Compound & Symmetry & Functional & Result \\
\hline
In2Ir2O7 & Fd-3m & r²SCAN & unit-cell volume (88 atoms) 1004 Å³ \\
monoclinic N8Pb3Si3 & No. 6 & GGA-PBEsol & unit cell volume 194.1 Å³; number of atoms in the cell 14 \\